Calculated properties

We ran DFT (r2SCAN) on Zn$_2$SnTe$_2$Se$_2$ (space group P2) and found that its shortest Se–neighbor distance in the first coordination shell is 2.480 Å and its longest Se bond length in the first coordination shell is 2.589 Å.